Simulation summary

| Crystal | Symmetry | Functional | Result |
|---|---|---|---|
| YPd₂Al₄ | Pnma | DFT (r2SCAN) | mean atoms-in-molecules (AIM) basin volume for Y 15.4 Å^3; mean atoms-in-molecules (AIM) basin volume for Pd 30.9 Å^3; mean atoms-in-molecules (AIM) basin volume for Al 11.0 Å^3 |
| HfZrNiAs | P2₁/m | DFT (r2SCAN) | mean atoms-in-molecules (AIM) basin volume for Hf 14.6 Å^3; mean atoms-in-molecules (AIM) basin volume for Zr 15.1 Å^3; mean atoms-in-molecules (AIM) basin volume for Ni 18.0 Å^3; mean atoms-in-molecules (AIM) basin volume for As 21.7 Å^3 |
| ScAuGaAl | Pmmm | DFT (r2SCAN) | mean atoms-in-molecules (AIM) basin volume for Sc 10.8 Å^3; mean atoms-in-molecules (AIM) basin volume for Au 25.9 Å^3; mean atoms-in-molecules (AIM) basin volume for Ga 18.9 Å^3; mean atoms-in-molecules (AIM) basin volume for Al 13.4 Å^3 |
| Cd₃PuO₆ | P-1 | r2SCAN+U | mean atoms-in-molecules (AIM) basin volume for Cd 15.7 Å^3; mean atoms-in-molecules (AIM) basin volume for Pu 13.8 Å^3; mean atoms-in-molecules (AIM) basin volume for O 14.2 Å^3 |
| V₆Mn₅Ga | Immm | DFT (r2SCAN) | mean atoms-in-molecules (AIM) basin volume for V 11.8 Å^3; mean atoms-in-molecules (AIM) basin volume for Mn 15.1 Å^3; mean atoms-in-molecules (AIM) basin volume for Ga 17.0 Å^3 |
| MnPt5 | C2/m | DFT (r2SCAN) | mean atoms-in-molecules (AIM) basin volume for Mn 9.9 Å^3; mean atoms-in-molecules (AIM) basin volume for Pt 16.2 Å^3 |
| PtAuGa₂ | C2/m | DFT (r2SCAN) | mean atoms-in-molecules (AIM) basin volume for Pt 21.5 Å^3; mean atoms-in-molecules (AIM) basin volume for Au 22.6 Å^3; mean atoms-in-molecules (AIM) basin volume for Ga 13.7 Å^3 |
| C₂H₆N₈O₃ | P-1 | r2SCAN+rVV10 | mean atoms-in-molecules (AIM) basin volume for C 4.8 Å^3; mean atoms-in-molecules (AIM) basin volume for H 2.9 Å^3; mean atoms-in-molecules (AIM) basin volume for O 15.5 Å^3; mean atoms-in-molecules (AIM) basin volume for N 12.7 Å^3 |